{"compound": "Na2CuMnCl6", "space_group": "P1", "method": "r2SCAN+U", "electron DOS effective mass [m0]": 11, "effective density of states at the conduction band edge at 300 K [cm⁻³]": 9.3e+20, "spacing of the two lowest conduction bands in the spin channel of the CBM [eV]": 3.76, "energy of the opposite-spin conduction band minimum above the CBM [eV]": 3.72, "hole effective mass mh* [m0]": 11, "hole DOS mass mdh [m0]": 7.2}
{"compound": "RbTlCdSe₂", "space_group": "C2/m", "method": "r2SCAN+rVV10", "electron DOS effective mass [m0]": 1.6, "effective density of states at the conduction band edge at 300 K [cm⁻³]": 5.3e+19, "energy separation between the two lowest conduction bands [eV]": 1.05, "hole effective mass mh* [m0]": 1.2, "hole DOS mass mdh [m0]": 1.6, "effective DOS Nv (T = 300 K) [cm⁻³]": 5.2e+19}